First-principles data

| Crystal | Space group | Method | Remark | Result |
|---|---|---|---|---|
| YInWO₆ (yttrium indium tungsten oxide) | P4₂nm | r²SCAN | - | elastic constant (C11) 228 GPa; elastic constant (C12) 164 GPa; elastic constant (C13) 128 GPa; elastic constant (C33) 382 GPa; elastic constant (C44) 62.3 GPa; elastic constant (C66) 160 GPa |
| Cu2HgSiTe3Se | Cm | r2SCAN + spin-orbit coupling | The undoped crystal's own electrons and holes change the coefficient by 10 μV/K or more up to 10¹⁸ per cm³ at 300 K, up to 10¹⁹ at 600 K and up to 10²⁰ at 900 K, and the second set's often at heavier doping and lower temperature too. Those values, of which some even have their sign reversed, hang on the gap, and on giving electrons and holes the same relaxation time. r2SCAN usually makes a gap too narrow. HSE06 gives these bands a gap of 0.59 eV | undoped Seebeck coefficient (best conducting, 300 K) 33 μV/K; undoped Seebeck coefficient (best conducting, 600 K) -39 μV/K; undoped Seebeck coefficient (best conducting, 900 K) -68 μV/K; undoped Seebeck coefficient (second, 300 K) -135 μV/K; undoped Seebeck coefficient (second, 600 K) -102 μV/K; undoped Seebeck coefficient (second, 900 K) -92 μV/K |